Simulation summary

formula; space group; system; functional; remark; result
Ti2WNbO8; C222; -; PBEsol; -; mean density of states in a window of roughly ±0.4 eV centred on E_F 0.418 states/eV per atom
Ca2AgAu; Pmc21; -; r²SCAN; -; "Ag–Au nearest-neighbor distance 2.87 Å; Ca–Au nearest-neighbor distance 3.12 Å"
SnAg2Tl2Te4; Fmm2; Mössbauer signal from 119Sn nuclei; r²SCAN+rVV10; -; "Sn isomer shift δ (vs. CaSnO3 or SnO2) 1.91 mm/s; QS(Sn) 0.11 mm/s; tin electric field gradient (V_zz) -1.25 ×10²¹ V/m²; EFG asymmetry parameter η at the Sn site 0.65"
SrB12H12; P31c; (11-20) surface, terminated by H (out of BH2), with H (out of BH), H, B (out of BH), H, B, B, BH (out of BH2) and BH beneath, from the bulk band edges; r²SCAN; -; surface ionisation energy 8.08 eV
PdTeI2; P-1; negative charge carriers (e⁻); HSE06 with spin–orbit coupling; -; "Seebeck coefficient S at T = 900 K and doping concentration 1e+18 cm⁻³ -151 uV/K; Seebeck coefficient S at T = 900 K and doping concentration 1e+19 cm⁻³ -305 uV/K; Seebeck coefficient S at T = 900 K and doping concentration 1e+20 cm⁻³ -243 uV/K; Seebeck coefficient S at T = 900 K and doping concentration 1e+21 cm⁻³ -103 uV/K"
La4AgAuN; Cmcm; -; r²SCAN; -; DOS at the Fermi level (SOC included) 0.92 per eV per atom
ordered Mg0.5Zn0.5Ag3; P4/mmm; -; r²SCAN; -; "11 component of the elastic stiffness tensor in Voigt notation 148 GPa; 12 component of the elastic stiffness tensor in Voigt notation 51.4 GPa; 13 component of the elastic stiffness tensor in Voigt notation 86.7 GPa; 33 component of the elastic stiffness tensor in Voigt notation 117 GPa; 44 component of the elastic stiffness tensor in Voigt notation 47.6 GPa; 66 component of the elastic stiffness tensor in Voigt notation 12.6 GPa"
Pt4YSrSi4; P4mm; -; r²SCAN; -; "11 component of the elastic stiffness tensor in Voigt notation 220 GPa; 12 component of the elastic stiffness tensor in Voigt notation 80.8 GPa; 13 component of the elastic stiffness tensor in Voigt notation 118 GPa; 33 component of the elastic stiffness tensor in Voigt notation 209 GPa; 44 component of the elastic stiffness tensor in Voigt notation 67.7 GPa; 66 component of the elastic stiffness tensor in Voigt notation 15.2 GPa"
Bi2Al4O9; Pbam; -; an optimally tuned hybrid (PBE-based, with a spin-orbit correction); -; calculated direct–fundamental bandgap difference (optimally tuned hybrid functional) 0.00 eV
Sn6Cu3Ag2Fe; P3m1; -; r²SCAN; -; "ρ 8.053 g/cm^3; ⟨d_NN⟩ 2.649 Å; lattice parameter a 4.197 Å; lattice constant c 15.88 Å; average Fe-site bond length (8 nearest neighbors) 2.681 Å"
InAs/In0.25Al0.75As0.4375Sb0.5625 interface on a (001) In0.75Al0.25As substrate; -; -; HSE06 with spin–orbit coupling; -; "conduction band discontinuity ΔE_c (positive if higher in In0.25Al0.75As0.4375Sb0.5625) 1.26 eV; valence band discontinuity ΔE_v (positive if higher in InAs) -0.0845 eV; calculated band gap E_g of InAs 0.316 eV; calculated band gap E_g of In0.25Al0.75As0.4375Sb0.5625 1.49 eV"
NiErBC; P4/nmm; negative charge carriers (e⁻); r²SCAN with spin–orbit coupling; The undoped crystal's own electrons and holes change the coefficient by 10 μV/K or more up to 10²¹ per cm³ at 300 K, up to 10²¹ at 600 K and up to 10²¹ at 900 K, and the second set's often at heavier doping and lower temperature too. Those values, of which some even have their sign reversed, hang on the overlap, and on giving electrons and holes the same relaxation time. r2SCAN can close a real gap; "Seebeck coefficient S at T = 900 K and doping concentration 1e+18 cm⁻³ -7 uV/K; Seebeck coefficient S at T = 900 K and doping concentration 1e+19 cm⁻³ -7 uV/K; Seebeck coefficient S at T = 900 K and doping concentration 1e+20 cm⁻³ -6 uV/K; Seebeck coefficient S at T = 900 K and doping concentration 1e+21 cm⁻³ -6 uV/K"
SnErCsI6; P312; -; r²SCAN+rVV10; -; formation energy -1.26 eV/atom
CaY2ZrO6; R3; at 300 K; r²SCAN; -; "third- to second-order force ratio F_3/F_2 in percent at classical thermal displacements 15; percentage share of four-phonon interactions in the scattering of heat-conducting phonons 3; Wigner coherence term as a percentage of total κ_L 3"
Hf2N2O; C2/m; -; r²SCAN; -; formation energy -2.39 eV/atom
HfSc16Ge15O56; R-3m; -; r²SCAN; -; "ρ 5.33 g/cm^3; ΔE vs. competing phases 21 meV atom⁻¹; energy of cohesion 6.09 eV/atom"